Calculated properties

According to r2SCAN + SOC, ordered Sn0.25Ge0.25Si0.5 in I-42d, No. 122 (remark: The undoped crystal's own electrons and holes change the coefficient by 10 μV/K or more up to 10¹⁹ per cm³ at 900 K, and the second set's often at heavier doping and lower temperature too. Those values hang on the gap, and on giving electrons and holes the same relaxation time. r2SCAN usually makes a gap too narrow. HSE06 gives these bands a gap of 0.97 eV) has a number density of carriers of each sign without doping at 600 K of 5.2e+16 per cm³ and a number density of carriers of each sign without doping at 900 K of 1.1e+18 per cm³.